1. trigonal SiO2 (space group P3_121), pressure: 9 GPa: MACE-MPA-0 (machine-learned potential) enthalpy relative to the rutile structure 35.76 meV/atom